Computed values

Within PBEsol, Fe4GdBaO7 (space group No. 82) is found to have a conventional cell volume (Z = 2) of 352.7 Å³ and a volume per atom of 13.56 Å³.
MnCoP (space group Pnma) was studied in PBE, where its conventional cell volume equals 136.3 Å³ and its number of formula units Z equals 4.
Within HSE06, Cu2SiO3 (space group No. 191) is found to have a conventional cell volume of 1332 Å³ and a number of atoms in the cell of 36.
Within PBEsol, Cd4GeS5 (space group No. 139) is found to have a conventional cell volume (20 atoms) of 390.6 Å³ and a volume per atom of 19.53 Å³.
Within HSEsol, Au3KCs2P2 (space group No. 166) is found to have a conventional cell volume (hexagonal axes) of 734.6 Å³, a number of formula units Z of 3 and a volume per atom of 30.61 Å³.
TiMoNiAl5 (space group P2) was studied in PBEsol, where its conventional cell volume equals 115.7 Å³ and its number of formula units Z equals 1.
TiTeSe4O12 (space group No. 2) was studied in r²SCAN, where its conventional cell volume equals 271.3 Å³, its number of formula units Z equals 1 and its volume per atom equals 15.07 Å³.
Within r2SCAN+rVV10, double perovskite Cs2AgInF6 (space group Fm-3m) is found to have a conventional cell volume of 726.0 Å³, a number of formula units Z of 4 and a volume per atom of 18.15 Å³.
NiIrRuSi6 (space group No. 107) was studied in PBE, where its conventional cell volume (18 atoms) equals 265.2 Å³.
Sb2Te5 (space group No. 166) was studied in optB86b-vdW, where its conventional cell volume (hexagonal axes) equals 667.4 Å³ and its number of atoms in the cell equals 21.
Within r²SCAN, BaSr4S5 (space group No. 87) is found to have a conventional cell volume (20 atoms) of 575.6 Å³.
AlPO4 (space group No. 217) was studied in r²SCAN, where its conventional cell volume (48 atoms) equals 1003 Å³.
Within SevenNet-l3i5 (machine-learned potential), vacancy-ordered double perovskite PtK2Br6 is found to have a conventional cell volume of 1171 Å³ and a number of atoms in the cell of 36.
Within MACE-MPA-0 (machine-learned potential), HfSiO4 (space group No. 119) is found to have a conventional cell volume (Z = 2) of 137.7 Å³.
Pb2SSe (space group No. 74) was studied in PET-OMAD-S (machine-learned potential), where its conventional cell volume equals 866.6 Å³ and its number of formula units Z equals 8.
Ba2SrCa (space group Imm2) was studied in r²SCAN, where its conventional cell volume equals 448.7 Å³ and its number of formula units Z equals 2.
Within r²SCAN, NiAs-type PtSb (space group No. 194) is found to have a conventional cell volume (Z = 2) of 83.60 Å³ and a volume per atom of 20.90 Å³.
Au6CuTm (space group No. 225) was studied in r²SCAN, where its conventional cell volume (32 atoms) equals 568.3 Å³ and its volume per atom equals 17.76 Å³.
Within rev-vdW-DF2, Sn2Zr3S3Se7 (space group No. 156) is found to have a conventional cell volume (Z = 1) of 373.2 Å³.
Within r2SCAN+U, VInNa2F8 (space group No. 65) is found to have a conventional cell volume of 324.2 Å³ and a number of atoms in the cell of 24.
K4MgCl6 (space group R-3c) was studied in r2SCAN+rVV10, where its conventional cell volume (hexagonal axes, Z = 6) equals 1788 Å³ and its volume per atom equals 27.09 Å³.
Within r2SCAN+D4+SOC, BiSb3SeTe5 (space group No. 6) is found to have a conventional cell volume (Z = 1) of 326.5 Å³.
Li3CuI4 (space group Amm2) was studied in PBEsol, where its conventional cell volume equals 480.4 Å³ and its number of formula units Z equals 2.
Within r²SCAN, Hf2MoAl (space group P4/mmm) is found to have a conventional cell volume of 74.36 Å³, a number of atoms in the cell of 4 and a volume per atom of 18.59 Å³.
Within r²SCAN, K3IrO5 (space group Immm) is found to have a conventional cell volume of 286.9 Å³ and a number of atoms in the cell of 18.
Within HSE06, Ag2CdGeS3Se (space group Cm) is found to have a conventional cell volume of 384.7 Å³ and a number of formula units Z of 2.
Within r²SCAN, Ru2NbTi (space group No. 225) is found to have a conventional cell volume of 242.1 Å³, a number of atoms in the cell of 16 and a volume per atom of 15.13 Å³.
Ag2Na2TeSe (space group No. 99) was studied in PBEsol, where its conventional cell volume equals 138.0 Å³ and its number of formula units Z equals 1.
Ba3Na5RbO6 (space group No. 11) was studied in PBE0, where its conventional cell volume (Z = 2) equals 578.4 Å³ and its volume per atom equals 19.28 Å³.
Within PBE, TaVO5 (space group I4mm) is found to have a conventional cell volume (Z = 2) of 241.3 Å³.
PbSeO3 (space group Pnma) was studied in PBE, where its conventional cell volume (Z = 4) equals 335.4 Å³.
Th4CSe3 (space group No. 65) was studied in r²SCAN, where its conventional cell volume equals 396.6 Å³ and its number of formula units Z equals 2.